With AM05, we obtain for PbZnPAs [R3m, #160] a conventional cell volume (hexagonal axes, 12 atoms) of 300.0 Å³.